1. keatite (SiO2) (P43212), Fe substituting for Si (site 1 of 2), 1 in 12: HLE17 (remark: doubtful: the run may have ended in a false, metastable or unconverged electronic or spin state) M_tot per cell 2 μB, max. atomic spin moment ms 2.034 μB
2. Mg1 S5 Se1 Zn5 (No. 160), P_{S} (site 4 of 5), sublattice concentration 1/20: PBEsol (remark: doubtful: the moment doesn't fit the electron count, so bands are partly filled on this k-mesh) M_tot per cell 0.777 μB, max. atomic spin moment ms 0.308 μB
3. C2 Mg1 O6 Sr1 (No. 148), Ga_{C}, sublattice concentration 1/8: optB88-vdW M_tot per cell 0.999 μB, max. atomic spin moment ms 0.142 μB
4. Ca1 Ga4 O8 Sr1 (No. 44), Sr_{Ga}^×, 28-atom supercell: r²SCAN M_tot per cell 1 μB, max. atomic spin moment ms 0.464 μB
5. Cd1 Mg1 O4 Zn2 (No. 25), V_{Zn}^×, 32-atom supercell: vdW-DF-cx (remark: doubtful: the moment doesn't fit the electron count, so bands are partly filled on this k-mesh) M_tot per cell 1.877 μB, max. atomic spin moment ms 0.266 μB
6. Bi2 Cs1 Cu1 S4 (No. 63), Cl_{S} (next to 2 Cu), 12.5% Cl doping: r²SCAN (remark: doubtful: the moment doesn't fit the electron count, so bands are partly filled on this k-mesh) M_tot per cell 0.837 μB, max. atomic spin moment ms 0.184 μB
7. Cs2 Li1 O4 P1 (No. 36), H_{i}^×, 32-atom supercell: r2SCAN+rVV10 M_tot per cell 1 μB
8. CdAs2 (I4122), Ta substituting for Cd, 1 in 8: TASK M_tot per cell 1 μB, max. atomic spin moment ms 0.783 μB
9. Al3 In1 P4 (No. 160), V_{P}^× (site 3 of 4), 32-atom supercell: optB86b-vdW (remark: doubtful: the moment doesn't fit the electron count, so bands are partly filled on this k-mesh) M_tot per cell 0.557 μB, max. atomic spin moment ms 0.029 μB
10. CaF2 (Fm-3m), Te substituting for Ca, 1 in 8: r2SCAN+rVV10 M_tot per cell 2 μB, max. atomic spin moment ms 0.647 μB
11. Ga3AlP4 (P-1), neutral Ga vacancy (site 3 of 3), 32-atom cell: PBEsol (remark: doubtful: the moment doesn't fit the electron count, so bands are partly filled on this k-mesh) M_tot per cell 0.556 μB, max. atomic spin moment ms 0.079 μB
12. Ga2 S1 Se1, N_{S} in a sheet, sublattice concentration 1/8: PBEsol M_tot per cell 1 μB, max. atomic spin moment ms 0.314 μB
13. In1 Na2 O4 Rh1 (No. 10), Mg_{Na} (site 1 of 2), sublattice concentration 1/8: N12 M_tot per cell 1 μB, max. atomic spin moment ms 0.726 μB
14. wurtzite GaN, Rh_{Ga}, sublattice concentration 1/18: r2SCAN+rVV10 M_tot per cell 2 μB, max. atomic spin moment ms 1.114 μB
15. F8 Sr1 Y2 (No. 123), S_{F}, sublattice concentration 1/24: r2SCAN+rVV10 M_tot per cell 1 μB, max. atomic spin moment ms 0.780 μB
16. ilmenite ZnSnO3, Y_{Sn}, sublattice concentration 1/8: PBEsol+U M_tot per cell 0.998 μB, max. atomic spin moment ms 0.083 μB
17. As1 K1 Na2 S4 (No. 121), V_{As}^×, 32-atom supercell: TASK M_tot per cell 1 μB, max. atomic spin moment ms 0.115 μB
18. K1 La2 O6 Ta1 (No. 146), W_{Ta}, sublattice concentration 1/4: optB88-vdW M_tot per cell 1 μB, max. atomic spin moment ms 0.535 μB
19. Cu1 Fe3 Sb12 (No. 148), V_{Fe}^×, 32-atom supercell: PBEsol (remark: doubtful) M_tot per cell 0.000 μB
20. wolframite-type MgWO4 (P2/c), P substituting for O (next to 1 W), 1 in 16: AM05 M_tot per cell 0.999 μB, max. atomic spin moment ms 0.559 μB
21. GeF2 (P212121), Bi substituting for Ge, 1 in 8: LDA M_tot per cell 1 μB, max. atomic spin moment ms 0.330 μB
22. Al5 As4 Ga1 P2 (No. 156), V_{Al}^× (site 4 of 5), 48-atom supercell: r²SCAN (remark: doubtful: the moment doesn't fit the electron count, so bands are partly filled on this k-mesh) M_tot per cell 1.222 μB, max. atomic spin moment ms 0.308 μB
23. Al4 As3 Ga2 P3 (No. 8), Si_{P} (site 3 of 3), sublattice concentration 1/6: DD-r2SCANH (remark: doubtful) M_tot per cell 0.499 μB, max. atomic spin moment ms 0.059 μB
24. Cd1 I4 Mg1 (No. 166), Al_{Cd}, sublattice concentration 1/4: r2SCAN+D3(BJ) (remark: doubtful: the moment doesn't fit the electron count, so bands are partly filled on this k-mesh) M_tot per cell 0.778 μB, max. atomic spin moment ms 0.359 μB